At the DFT-HSE06 level, orthorhombic AcSrO$_2$I (Cmcm, #63) shows a volume of the unit cell of 521.0 Å³ and a number of atoms in the cell of 20.

At the PW91 level, BiTaO4 (Cmmm) shows a unit cell volume (12 atoms) of 175.5 Å³ and a volume per atom of 14.62 Å³.

According to DFT-r2SCAN, tetragonal SnAl$_4$GeTe$_2$ (I$\bar{4}$, #82) has a volume of the conventional unit cell of 455.7 Å³ and a number of formula units Z of 2.

According to MS1, monoclinic PtIr$_6$ (C2/m, #12) has a volume of the unit cell (Z = 2) of 195.5 Å³ and a volume per atom of 13.96 Å³.

According to PET-OMAD-S (machine-learned potential), orthorhombic Au$_4$CsRbP$_2$ (F222, #22) has a conventional cell volume of 999.4 Å³ and a number of atoms in the cell of 32.

According to r2SCAN+rVV10, monoclinic SnS (P2/c, #13) has a cell volume V of 807.7 Å³ and a number of formula units Z of 16.

According to MACE-MPA-0 (machine-learned potential), cubic Cr$_2$CoO$_4$ (F$\bar{4}$3m, #216) has a unit cell volume (Z = 8) of 600.7 Å³.

At the DFT-PBEsol level, chalcopyrite InAgS$_2$ shows a unit cell volume of 382.2 Å³ and a number of atoms in the cell of 16.

According to DFT-PBE, cubic CrKRb$_2$F$_6$ (Fm$\bar{3}$m, #225) has a volume of the unit cell (40 atoms) of 721.6 Å³.

According to DFT-r2SCAN, trigonal AlLi$_2$K$_3$F$_9$ (P$\bar{3}$m1, #164) has a volume of the conventional unit cell of 180.6 Å³ and a number of formula units Z of 1.

According to PET-OMAD-S (machine-learned potential), monoclinic Nb$_2$Ca$_2$O$_7$ (C2/m, #12) has a unit cell volume of 348.6 Å³, a number of atoms in the cell of 22 and a volume per atom of 15.84 Å³.

According to DFT-r2SCAN, orthorhombic V$_2$K$_2$O$_5$ (Fdd2, #43) has a unit cell volume of 1262 Å³, a number of formula units Z of 8 and a volume per atom of 17.53 Å³.